DFT results

r²SCAN + SOC run on trigonal MgSb4Te7 (space group P-3m1), n-type carriers (remark: The undoped crystal's own electrons and holes change the coefficient by 10 μV/K or more up to 10¹⁸ per cm³ at 300 K, up to 10¹⁹ at 600 K and up to 10¹⁹ at 900 K, and the second set's often at heavier doping and lower temperature too. Those values hang on the gap, and on giving electrons and holes the same relaxation time. r2SCAN can close a real gap. HSE06 gives these bands a gap of 0.12 eV) finished: thermopower at 600 K for a doping level of 1e+19 cm⁻³ = -100 μV K⁻¹, thermopower at 600 K for a doping level of 1e+20 cm⁻³ = -67 μV K⁻¹
HSE06 + SOC run on orthorhombic lanthanum orthotellurate (space group P212121), n-type carriers finished: thermopower at 600 K for a doping level of 1e+18 cm⁻³ = -526 μV K⁻¹, thermopower at 600 K for a doping level of 1e+19 cm⁻³ = -330 μV K⁻¹, thermopower at 600 K for a doping level of 1e+20 cm⁻³ = -149 μV K⁻¹, thermopower at 600 K for a doping level of 1e+21 cm⁻³ = -27 μV K⁻¹
r²SCAN + SOC run on cubic MgHg3Te4 (space group P-43m), n-type carriers (remark: The undoped crystal's own electrons and holes change the coefficient by 10 μV/K or more up to 10¹⁸ per cm³ at 600 K and up to 10¹⁸ at 900 K, and the second set's often at heavier doping and lower temperature too. Those values hang on the gap, and on giving electrons and holes the same relaxation time. r2SCAN usually makes a gap too narrow. HSE06 gives these bands a gap of 0.48 eV) finished: thermopower at 600 K for a doping level of 1e+18 cm⁻³ = -137 μV K⁻¹, thermopower at 600 K for a doping level of 1e+19 cm⁻³ = -82 μV K⁻¹
HSE06 + SOC run on monoclinic Sr2ZnPN (space group P21/m), n-type carriers finished: thermopower at 600 K for a doping level of 1e+18 cm⁻³ = -671 μV K⁻¹, thermopower at 600 K for a doping level of 1e+19 cm⁻³ = -472 μV K⁻¹, thermopower at 600 K for a doping level of 1e+20 cm⁻³ = -276 μV K⁻¹, thermopower at 600 K for a doping level of 1e+21 cm⁻³ = -99 μV K⁻¹
r²SCAN + SOC run on spinel zinc aluminum selenide, n-type carriers finished: thermopower at 600 K for a doping level of 1e+18 cm⁻³ = -568 μV K⁻¹, thermopower at 600 K for a doping level of 1e+19 cm⁻³ = -372 μV K⁻¹, thermopower at 600 K for a doping level of 1e+20 cm⁻³ = -189 μV K⁻¹, thermopower at 600 K for a doping level of 1e+21 cm⁻³ = -59 μV K⁻¹
r²SCAN + SOC run on tetragonal Sr3SnSe4 (space group P4/mmm), n-type carriers (remark: The undoped crystal's own electrons and holes change the coefficient by 10 μV/K or more up to 10¹⁸ per cm³ at 900 K, and the second set's often at heavier doping and lower temperature too. Those values hang on the gap, and on giving electrons and holes the same relaxation time. r2SCAN usually makes a gap too narrow. HSE06 gives these bands a gap of 0.96 eV) finished: thermopower at 600 K for a doping level of 1e+18 cm⁻³ = -485 μV K⁻¹, thermopower at 600 K for a doping level of 1e+19 cm⁻³ = -289 μV K⁻¹, thermopower at 600 K for a doping level of 1e+20 cm⁻³ = -108 μV K⁻¹
r²SCAN + SOC run on orthorhombic Sr2ZnAsP (space group Cmc21), holes in the valence band finished: thermopower at 600 K for a doping level of 1e+18 cm⁻³ = 526 μV K⁻¹, thermopower at 600 K for a doping level of 1e+19 cm⁻³ = 332 μV K⁻¹, thermopower at 600 K for a doping level of 1e+20 cm⁻³ = 169 μV K⁻¹, thermopower at 600 K for a doping level of 1e+21 cm⁻³ = 75 μV K⁻¹
HSE06 + SOC run on tetragonal MgIn2SnAs4 (space group I-42m), n-type carriers finished: thermopower at 600 K for a doping level of 1e+18 cm⁻³ = -243 μV K⁻¹, thermopower at 600 K for a doping level of 1e+19 cm⁻³ = -94 μV K⁻¹
HSE06 + SOC run on monoclinic SrMg2Ga2N4 (space group Cm), n-type carriers finished: thermopower at 600 K for a doping level of 1e+18 cm⁻³ = -395 μV K⁻¹, thermopower at 600 K for a doping level of 1e+19 cm⁻³ = -206 μV K⁻¹, thermopower at 600 K for a doping level of 1e+20 cm⁻³ = -67 μV K⁻¹
r²SCAN + SOC run on BiGaZrO5 (space group C2/c), holes finished: thermopower at 600 K for a doping level of 1e+18 cm⁻³ = 633 μV K⁻¹, thermopower at 600 K for a doping level of 1e+19 cm⁻³ = 436 μV K⁻¹, thermopower at 600 K for a doping level of 1e+20 cm⁻³ = 249 μV K⁻¹, thermopower at 600 K for a doping level of 1e+21 cm⁻³ = 116 μV K⁻¹
r²SCAN + SOC run on tetragonal Ca5Si3 (space group I4/mcm), holes in the valence band (remark: The undoped crystal's own electrons and holes change the coefficient by 10 μV/K or more up to 10²¹ per cm³ at 300 K, up to 10²¹ at 600 K and up to 10²¹ at 900 K, and the second set's often at heavier doping and lower temperature too. Those values, of which some even have their sign reversed, hang on the overlap, and on giving electrons and holes the same relaxation time. r2SCAN can close a real gap. HSE06 gives these bands no gap) finished: thermopower at 600 K for a doping level of 1e+18 cm⁻³ = -18 μV K⁻¹, thermopower at 600 K for a doping level of 1e+19 cm⁻³ = -17 μV K⁻¹, thermopower at 600 K for a doping level of 1e+20 cm⁻³ = -10 μV K⁻¹, thermopower at 600 K for a doping level of 1e+21 cm⁻³ = 46 μV K⁻¹
HSE06 + SOC run on cubic HfRh3B (space group Pm-3m), n-type carriers finished: thermopower at 600 K for a doping level of 1e+20 cm⁻³ = -94 μV K⁻¹
r²SCAN + SOC run on Sr4Al6O12S (space group I-43m), holes (remark: The holes are so heavy that they may hop rather than move in bands, which the calculation assumes) finished: thermopower at 600 K for a doping level of 1e+18 cm⁻³ = 818 μV K⁻¹, thermopower at 600 K for a doping level of 1e+19 cm⁻³ = 620 μV K⁻¹, thermopower at 600 K for a doping level of 1e+20 cm⁻³ = 421 μV K⁻¹, thermopower at 600 K for a doping level of 1e+21 cm⁻³ = 218 μV K⁻¹
r²SCAN + SOC run on triclinic Sr(AsF6)F (space group P-1), n-type carriers finished: thermopower at 600 K for a doping level of 1e+18 cm⁻³ = -584 μV K⁻¹, thermopower at 600 K for a doping level of 1e+19 cm⁻³ = -387 μV K⁻¹, thermopower at 600 K for a doping level of 1e+20 cm⁻³ = -198 μV K⁻¹, thermopower at 600 K for a doping level of 1e+21 cm⁻³ = -59 μV K⁻¹
HSE06 + SOC run on rhombohedral MgZrN2 (space group R-3m), holes in the valence band finished: thermopower at 600 K for a doping level of 1e+18 cm⁻³ = 712 μV K⁻¹, thermopower at 600 K for a doping level of 1e+19 cm⁻³ = 514 μV K⁻¹, thermopower at 600 K for a doping level of 1e+20 cm⁻³ = 318 μV K⁻¹, thermopower at 600 K for a doping level of 1e+21 cm⁻³ = 134 μV K⁻¹
r²SCAN + SOC run on triclinic CeHf7O16 (space group P-1), n-type carriers (remark: The electrons are so heavy that they may hop rather than move in bands, which the calculation assumes) finished: thermopower at 600 K for a doping level of 1e+18 cm⁻³ = -764 μV K⁻¹, thermopower at 600 K for a doping level of 1e+19 cm⁻³ = -566 μV K⁻¹, thermopower at 600 K for a doping level of 1e+20 cm⁻³ = -367 μV K⁻¹, thermopower at 600 K for a doping level of 1e+21 cm⁻³ = -160 μV K⁻¹
HSE06 + SOC run on monoclinic Ba(ClO3)2·H2O (space group C2/c), holes in the valence band (remark: The holes are so heavy that they may hop rather than move in bands, which the calculation assumes) finished: thermopower at 600 K for a doping level of 1e+18 cm⁻³ = 822 μV K⁻¹, thermopower at 600 K for a doping level of 1e+19 cm⁻³ = 624 μV K⁻¹, thermopower at 600 K for a doping level of 1e+20 cm⁻³ = 425 μV K⁻¹, thermopower at 600 K for a doping level of 1e+21 cm⁻³ = 226 μV K⁻¹
HSE06 + SOC run on tetragonal Cu2MgGeSe4 (space group I-42m), n-type carriers finished: thermopower at 600 K for a doping level of 1e+18 cm⁻³ = -348 μV K⁻¹, thermopower at 600 K for a doping level of 1e+19 cm⁻³ = -172 μV K⁻¹, thermopower at 600 K for a doping level of 1e+20 cm⁻³ = -97 μV K⁻¹
r²SCAN + SOC run on Sr2Cu2ZnO2Se2 (space group I4/mmm), electrons finished: thermopower at 600 K for a doping level of 1e+18 cm⁻³ = -369 μV K⁻¹, thermopower at 600 K for a doping level of 1e+19 cm⁻³ = -183 μV K⁻¹, thermopower at 600 K for a doping level of 1e+20 cm⁻³ = -59 μV K⁻¹
r²SCAN + SOC run on Na5ReO6 (space group C2/m), holes (remark: The holes are so heavy that they may hop rather than move in bands, which the calculation assumes) finished: thermopower at 600 K for a doping level of 1e+18 cm⁻³ = 915 μV K⁻¹, thermopower at 600 K for a doping level of 1e+19 cm⁻³ = 717 μV K⁻¹, thermopower at 600 K for a doping level of 1e+20 cm⁻³ = 518 μV K⁻¹, thermopower at 600 K for a doping level of 1e+21 cm⁻³ = 319 μV K⁻¹
r²SCAN + SOC run on triclinic MgMo3S4 (space group P-1), n-type carriers (remark: The undoped crystal's own electrons and holes change the coefficient by 10 μV/K or more up to 10¹⁸ per cm³ at 900 K, and the second set's often at heavier doping and lower temperature too. Those values hang on the gap, and on giving electrons and holes the same relaxation time. r2SCAN usually makes a gap too narrow. HSE06 gives these bands a gap of 1.89 eV) finished: thermopower at 600 K for a doping level of 1e+18 cm⁻³ = -704 μV K⁻¹, thermopower at 600 K for a doping level of 1e+19 cm⁻³ = -506 μV K⁻¹, thermopower at 600 K for a doping level of 1e+20 cm⁻³ = -309 μV K⁻¹, thermopower at 600 K for a doping level of 1e+21 cm⁻³ = -122 μV K⁻¹
HSE06 + SOC run on α-sodium monouranate, n-type carriers (remark: The electrons are so heavy that they may hop rather than move in bands, which the calculation assumes) finished: thermopower at 600 K for a doping level of 1e+18 cm⁻³ = -856 μV K⁻¹, thermopower at 600 K for a doping level of 1e+19 cm⁻³ = -657 μV K⁻¹, thermopower at 600 K for a doping level of 1e+20 cm⁻³ = -458 μV K⁻¹, thermopower at 600 K for a doping level of 1e+21 cm⁻³ = -257 μV K⁻¹
HSE06 + SOC run on YAl3N4 (space group Cm), electrons finished: thermopower at 600 K for a doping level of 1e+18 cm⁻³ = -423 μV K⁻¹, thermopower at 600 K for a doping level of 1e+19 cm⁻³ = -231 μV K⁻¹, thermopower at 600 K for a doping level of 1e+20 cm⁻³ = -80 μV K⁻¹
r²SCAN + SOC run on monoclinic lithium trihydrogen selenite (space group Pc), holes in the valence band finished: thermopower at 600 K for a doping level of 1e+18 cm⁻³ = 735 μV K⁻¹, thermopower at 600 K for a doping level of 1e+19 cm⁻³ = 537 μV K⁻¹, thermopower at 600 K for a doping level of 1e+20 cm⁻³ = 340 μV K⁻¹, thermopower at 600 K for a doping level of 1e+21 cm⁻³ = 153 μV K⁻¹